First-principles data

r2SCAN meta-GGA run on YZr4N4 [I4/m] finished: nearest-neighbour Zr–N distance = 2.21 angstrom, nearest-neighbour Y–N distance = 2.41 angstrom